First-principles data

Sr₄SbI₅ (C2/m) was studied in AMSET without the carriers' screening of phonons (r²SCAN's bands fitted to HSE06's, with spin-orbit coupling), where its relative contribution of polar optical phonons to hole scattering in the pure crystal at 600 K equals 88 %, its best-to-worst-axis S²σ ratio at 600 K from AMSET, at the hole concentration that maximises the best-axis S²σ equals 902.2, its AMSET best-axis power factor S²σ at optimal hole doping at 600 K equals 5.4 μW/(cm K²), its p-type conductivity at p = 10¹⁹ cm⁻³ and 600 K (AMSET) equals 4 S/cm and its hole drift mobility μ computed using AMSET at a carrier density of 10¹⁹ cm⁻³ and 600 K equals 2 cm² V⁻¹ s⁻¹.